Computed values

* rhombohedral LuCsS2 (R-3m, rhombohedral): GW (G₀W₀@r2SCAN) quasiparticle weight at valence top 0.78, quasiparticle weight at conduction bottom 0.82